| Formula | Symmetry | Functional | Tuned share of exact exchange at short range [%] | Spread of the Wannier function that it's tuned on [Å²] |
|---|---|---|---|---|
| kyawthuite (bismuth antimonate) | - | an optimally tuned hybrid (PBE-based) | 23.3 | 0.99 |
| Mg2Te3O8 | C2/c | an optimally tuned hybrid (PBE-based) | 25.6 | 1.15 |